The point defect H_i in BaAgSeF (P4/nmm) (at the chemical potential limit most favorable to the defect) was studied in r2SCAN with HSE06 band edges, where its E_form at the VBM (q = +1) equals 0.84 eV, its E_form at the VBM (q = 0) equals 2.37 eV and its E_form at the VBM (q = -1) equals 3.68 eV.
Within r2SCAN, Mg5CdO6 (C2/m) is found to have a shortest Mg–O bond length of 2.03 angstrom and a shortest Cd–O bond length of 2.26 angstrom.
Within r2SCAN, UPdIn (P-62m) is found to have a resistivity × MFP, worst axis of 46.6 ×10⁻¹⁶ Ω m².
CrSiS3 (R-3) was studied in r2SCAN, where its Néel temperature equals 81 K, its mean-field transition temperature TMF equals 155 K, its θCW equals -135 K, its spin-wave bandwidth equals 29 meV, its speed of the fastest magnons equals 9.9 km s⁻¹ and its slowest magnon speed equals 4.4 km s⁻¹.
monoclinic cupric oxide was studied in BEEF-vdW, where its total magnetic moment per atom equals 0.00 μ_B/atom.
Within MACE-MPA-0 (machine-learned potential), FeCo3Ni12 (P4/mmm) is found to have a bulk modulus B of 218 GPa.
Ru2Ir (Cmcm) was studied in r2SCAN, where its colour parameter L* equals 86, its colour parameter a* equals -2, its b* value equals -3 and its CIELAB chroma equals 4.
Within r2SCAN+rVV10, Tl2PbHfS4 (C2/c) is found to have an rms vibrational amplitude of Tl in the a direction at 298 K of 0.157 angstrom, a root-mean-square displacement of thallium atoms along b at 298 K of 0.152 angstrom, a root mean square atomic displacement (Tl, ∥ c, 298 K) of 0.151 angstrom, an rms vibrational amplitude of Pb in the a direction at 298 K of 0.136 angstrom, a root-mean-square displacement of lead atoms along b at 298 K of 0.116 angstrom and a root mean square atomic displacement (Pb, ∥ c, 298 K) of 0.118 angstrom.
Within r2SCAN, K2Ni12As7 (P-6) is found to have an ε″ (interband, 0.5 eV) of 83, an ε″ (interband, 0.75 eV) of 48, an ε″ (interband, 1 eV) of 39, an ε″ (interband, 1.25 eV) of 28, an ε″ (interband, 1.5 eV) of 23 and an ε″ (interband, 2 eV) of 17.
Within HSE06, TiMo2Al2 (P4/mbm) (remark: without LO-TO splitting) is found to have a top zone-centre optical mode of 529 cm^-1.
Within r2SCAN, In3Al2PSb4 (R3m) (+1% equibiaxial strain in (0001)) is found to have a lowest zone-center optical phonon frequency (negative if imaginary) of 29.10 cm^-1.
The (100) surface of orthorhombic BaF2 (Pnma) (ending in F over F and 2 Ba) was studied in r2SCAN, where its specific surface energy equals 0.50 J m-2. In the lab, BaF2 (Fm-3m) shows a surface energy of 0.28 J/m² (single crystal, solid-vapour).
Within r2SCAN, BaCaCuF6 (Imma) is found to have a conduction-band density-of-states effective mass of 25 m0, a conduction-band effective DOS at 300 K of 3.1e+21 cm^-3, an energy separation to the next conduction band of the same spin of 2.90 eV, an effective hole mass for density of states calculations of 23 m0, a valence band effective density of states Nv at 300 K of 2.7e+21 cm^-3 and a VB1–VB2 splitting in the spin channel of the VBM of 0.76 eV.
Within HSE06, Bi4CoAl7O18 (P2) is found to have a calculated minimum direct band gap of 3.93 eV and a calculated band gap with SOC of 3.74 eV.
Ca3AuN (Pm-3m) was studied in r2SCAN, where its total magnetic moment per atom equals 0.00 μ_B/atom.
Pd4AuS (C2/c) was studied in r2SCAN, where its electric field gradient Vzz at S equals 1.33 ×10²¹ V/m², its quadrupole asymmetry parameter for sulfur equals 0.91, its magnitude of the S quadrupole coupling constant equals 2.23 MHz and its maximum sulfur nuclear quadrupole resonance (NQR) frequency equals 1.26 MHz.
Within AMSET without the carriers' screening of phonons (r2SCAN's bands fitted to HSE06's, with spin-orbit coupling), Ag2ZnSiTe4 (I-4) (temperature: 600, bands: hse06, carriers: holes, doping: 19) is found to have a S (AMSET, p = 10¹⁹ cm⁻³, T = 600 K) of 360 uV/K, an AMSET power factor S²σ at optimal hole doping at 600 K of 17.3 μW/(cm K²), a (S²σ)_max for hole doping along the highest-PF axis (AMSET, T = 600 K) of 18.2 μW/(cm K²), an AMSET peak σS² along the most favorable axis divided by σS² along the least favorable axis at equal p-type doping and 600 K of 1.2 and a maximum p-type thermoelectric figure of merit at 600 K (assumed κL) of 0.62.
Within r2SCAN, Mg2Cu (Fddd) is found to have an a-axis lattice constant of 5.203 angstrom, a lattice parameter b of 8.949 angstrom and a unit-cell edge length c of 18.21 angstrom. Measurements on it find a = 9.07 Å (oF48, on the paper's own axes).
Ca2MgRu2 (Immm) was studied in r2SCAN, where its small-sphere absorption in water over the 400–700 nm range equals 12 μm²/μm³ and its small-sphere absorption in water over the 700–1350 nm range equals 3.9 μm²/μm³.
Within r2SCAN, Ti3AuC (P2_1/m) is found to have an ε″ (interband, 3 eV) of 12 and an ε″ (interband, 5 eV) of 10.
Fe2PtCu (I4/mmm) was studied in r2SCAN, where its ε″ (interband, 3 eV) equals 13 and its ε″ (interband, 5 eV) equals 7.0.
Within r2SCAN+rVV10, monoclinic Ga2O3(100) deposited on cubic CdS(100) is found to have a W_sep of 0.55 J m-2, a shortest distance across the interface of 2.35 angstrom and an interfacial dipole shift of 0.10 eV.
ZrAl8B18 (C2/c) (middle pair) was studied in optB88-vdW (remark: doubtful: it includes the strain energy of another functional's geometry), where its E_int of the pair (< 0 for attraction) equals 0.167 eV.
Within r2SCAN, Sr2Ag2Ge (C2/m) is found to have an ε1 at 633 nm of -2.7 and an imaginary part of the dielectric constant at a wavelength of 633 nm of 14.
CaMnGa4 (Pmma) was studied in r2SCAN, where its electric field gradient Vzz at Ca equals 0.96 ×10²¹ V/m², its quadrupole asymmetry parameter for calcium equals 0.06, its magnitude of the Ca quadrupole coupling constant equals 0.943 MHz, its maximum calcium nuclear quadrupole resonance (NQR) frequency equals 0.202 MHz, its electric field gradient Vzz at Mn equals 1.77 ×10²¹ V/m² and its quadrupole asymmetry parameter for manganese equals 0.81.
Within r2SCAN+rVV10, P-3m1 Ba3MgNb2O9(11-20) on P21/m HfS3(001) is found to have a W_sep of 0.33 J m-2, a shortest distance across the interface of 2.76 angstrom and an interfacial dipole shift of -0.10 eV.
Within r2SCAN with spin–orbit coupling, mobile electrons in Na2CaP2O7 (sodium calcium pyrophosphate) (P-1) is found to have a Seebeck coefficient (1e+18 cm⁻³ doping, 900 K) of -556 uV/K, a Seebeck coefficient (1e+19 cm⁻³ doping, 900 K) of -359 uV/K and a Seebeck coefficient (1e+20 cm⁻³ doping, 900 K) of -173 uV/K.
Y11Sb5O28 (Pm) was studied in HSE06, where its calculated band gap with SOC equals 3.46 eV.
Y2LuAlS6 (R3) was studied in r2SCAN, where its enthalpy of formation equals -2.06 eV/atom.
Within HSE06, Cs2NbNiS4 (Fddd) is found to have a calculated VBM–CBM gap of 2.56 eV.
Within r2SCAN+U shifted to the HSE06 gap, K2UCl5 (Pnma) is found to have a direct absorption onset at α = 1 μm⁻¹ of 3.24 eV, a calculated absorption onset relative to the band gap of 0.02 eV, a direct absorption onset at α = 10 μm⁻¹ of 3.84 eV, an α_dir(589 nm) of 0.00 per μm and an ideal solar cell efficiency η (thickness L = 0.5 μm, direct absorption) of 2.6 %.
Within mTASK, B4NP2As (Pm) is found to have a calculated Eg (direct) of 0.670 eV.